DFT results

We ran r²SCAN on V4SiC2S (P-6m2) and found that its imaginary part of the interband dielectric function at 0.5 eV is 70, its imaginary part of the interband dielectric function at 0.75 eV is 43, its imaginary part of the interband dielectric function at 1 eV is 53, its imaginary part of the interband dielectric function at 1.25 eV is 45, its imaginary part of the interband dielectric function at 1.5 eV is 25 and its imaginary part of the interband dielectric function at 2 eV is 18.
When As2 Bi1 Te3 Y6 (C2/m) is calculated with r2SCAN+rVV10, the imaginary part of the interband dielectric function at 3 eV is 7.6 and the imaginary part of the interband dielectric function at 5 eV is 10.
When Ga1 P1 Pd5 (P4/mmm) is calculated with r²SCAN, the imaginary part of the interband dielectric function at 0.5 eV is 13, the imaginary part of the interband dielectric function at 0.75 eV is 22, the imaginary part of the interband dielectric function at 1 eV is 52, the imaginary part of the interband dielectric function at 1.25 eV is 57, the imaginary part of the interband dielectric function at 1.5 eV is 36 and the imaginary part of the interband dielectric function at 2 eV is 31.
We ran r²SCAN on Sc4ZrN4 (I4/m) and found that its imaginary part of the interband dielectric function at 0.5 eV is 35, its imaginary part of the interband dielectric function at 0.75 eV is 18, its imaginary part of the interband dielectric function at 1 eV is 14, its imaginary part of the interband dielectric function at 1.25 eV is 13, its imaginary part of the interband dielectric function at 1.5 eV is 18 and its imaginary part of the interband dielectric function at 2 eV is 6.3.
We ran r²SCAN on YPd9Bi2 (P4/mmm) and found that its imaginary part of the interband dielectric function at 3 eV is 14 and its imaginary part of the interband dielectric function at 5 eV is 7.8.
When C1 Pd1 V2 (P63/mmc) is calculated with r²SCAN, the imaginary part of the interband dielectric function at 3 eV is 14 and the imaginary part of the interband dielectric function at 5 eV is 11.
When Ir1 La1 Sn2 (Immm) is calculated with r²SCAN, the imaginary part of the interband dielectric function at 3 eV is 14 and the imaginary part of the interband dielectric function at 5 eV is 11.
We ran r²SCAN on B3 C4 La4 (P2/m) and found that its imaginary part of the interband dielectric function at 0.5 eV is 31, its imaginary part of the interband dielectric function at 0.75 eV is 19, its imaginary part of the interband dielectric function at 1 eV is 13, its imaginary part of the interband dielectric function at 1.25 eV is 13, its imaginary part of the interband dielectric function at 1.5 eV is 11 and its imaginary part of the interband dielectric function at 2 eV is 7.3.
We ran r²SCAN on Mg1 Pd4 Sn1 Zn2 (P4/mmm) and found that its imaginary part of the interband dielectric function at 0.5 eV is 64, its imaginary part of the interband dielectric function at 0.75 eV is 34, its imaginary part of the interband dielectric function at 1 eV is 14, its imaginary part of the interband dielectric function at 1.25 eV is 6.2, its imaginary part of the interband dielectric function at 1.5 eV is 3.9 and its imaginary part of the interband dielectric function at 2 eV is 4.4.
When Bi1 Pt9 Sc2 (P4/mmm) is calculated with r²SCAN, the imaginary part of the interband dielectric function at 0.5 eV is 28, the imaginary part of the interband dielectric function at 0.75 eV is 41, the imaginary part of the interband dielectric function at 1 eV is 45, the imaginary part of the interband dielectric function at 1.25 eV is 38, the imaginary part of the interband dielectric function at 1.5 eV is 32 and the imaginary part of the interband dielectric function at 2 eV is 33.
When Ba1 Ga2 Mg1 Pt2 (P-3m1) is calculated with r²SCAN, the imaginary part of the interband dielectric function at 3 eV is 10 and the imaginary part of the interband dielectric function at 5 eV is 5.8.
When Ba2 Pd5 Sn4 (Fmmm) is calculated with r²SCAN, the imaginary part of the interband dielectric function at 3 eV is 9.2 and the imaginary part of the interband dielectric function at 5 eV is 6.8.
When Al1 Mo14 W1 (P4/mmm) is calculated with r²SCAN, the imaginary part of the interband dielectric function at 3 eV is 27 and the imaginary part of the interband dielectric function at 5 eV is 19.
We ran r²SCAN on B2 C1 Ho1 Rh2 (I4/mmm) and found that its imaginary part of the interband dielectric function at 3 eV is 15 and its imaginary part of the interband dielectric function at 5 eV is 6.8.
When Ni4AuGa3 (P4/mmm) is calculated with r²SCAN, the imaginary part of the interband dielectric function at 3 eV is 8.0 and the imaginary part of the interband dielectric function at 5 eV is 11.
We ran r²SCAN on Ir1 Sr1 Ti1 (P4/nmm) and found that its imaginary part of the interband dielectric function at 0.5 eV is 22, its imaginary part of the interband dielectric function at 0.75 eV is 16, its imaginary part of the interband dielectric function at 1 eV is 15, its imaginary part of the interband dielectric function at 1.25 eV is 21, its imaginary part of the interband dielectric function at 1.5 eV is 20 and its imaginary part of the interband dielectric function at 2 eV is 16.
When Au4 Ge3 In1 Sr2 (P-4m2) is calculated with r²SCAN, the imaginary part of the interband dielectric function at 0.5 eV is 64, the imaginary part of the interband dielectric function at 0.75 eV is 40, the imaginary part of the interband dielectric function at 1 eV is 21, the imaginary part of the interband dielectric function at 1.25 eV is 17, the imaginary part of the interband dielectric function at 1.5 eV is 18 and the imaginary part of the interband dielectric function at 2 eV is 12.
When Al3 La2 Pd1 (R-3m) is calculated with r²SCAN, the imaginary part of the interband dielectric function at 3 eV is 10 and the imaginary part of the interband dielectric function at 5 eV is 8.0.
We ran r²SCAN on Bi2 O6 Sc1 (P321) and found that its imaginary part of the interband dielectric function at 0.5 eV is 6.7, its imaginary part of the interband dielectric function at 0.75 eV is 0.68, its imaginary part of the interband dielectric function at 1 eV is 0.16, its imaginary part of the interband dielectric function at 1.25 eV is 0.48, its imaginary part of the interband dielectric function at 1.5 eV is 1.1 and its imaginary part of the interband dielectric function at 2 eV is 3.1.
When Y2FeCoSi2 (P-4m2) is calculated with r²SCAN, the imaginary part of the interband dielectric function at 3 eV is 8.7 and the imaginary part of the interband dielectric function at 5 eV is 8.7.
We ran r²SCAN on Ga5 Pt2 Sc5 (C2/m) and found that its imaginary part of the interband dielectric function at 3 eV is 14 and its imaginary part of the interband dielectric function at 5 eV is 10.
When Bi5 Ga1 Sr2 (I4mm) is calculated with r2SCAN+rVV10, the imaginary part of the interband dielectric function at 0.5 eV is 79, the imaginary part of the interband dielectric function at 0.75 eV is 58, the imaginary part of the interband dielectric function at 1 eV is 46, the imaginary part of the interband dielectric function at 1.25 eV is 35, the imaginary part of the interband dielectric function at 1.5 eV is 28 and the imaginary part of the interband dielectric function at 2 eV is 20.
We ran r2SCAN+rVV10 on Ba1 Cu1 Sr1 Te3 (Cmcm) and found that its imaginary part of the interband dielectric function at 3 eV is 1.6 and its imaginary part of the interband dielectric function at 5 eV is 7.3.
We ran r²SCAN on Al3 Rh2 V1 (P4/mmm) and found that its imaginary part of the interband dielectric function at 3 eV is 14 and its imaginary part of the interband dielectric function at 5 eV is 6.2.